cubic Cu₆ScO₈ in Fm3̄m, #225
functional: DFT-r2SCAN
hull distance: 18 meV per atom
energy of cohesion: 4.58 eV per atom
density of states at the Fermi energy: 0.10 per eV per atom
Sommerfeld constant without mass enhancement: 3.6 mJ/(mol K²)
volumetric mass density: 4.90 g/cc

monoclinic NiPtGe₂ in P2₁/m, #11
functional: r²SCAN, harmonic
upper bound over lower bound of the lowest forbidden phonon frequency range (DFT-r2SCAN, 1 if there is none): 1.06
r2SCAN ZPE: 29.5 meV per atom
r2SCAN phonon entropy Sph(298 K): 137.6 J/(mol K)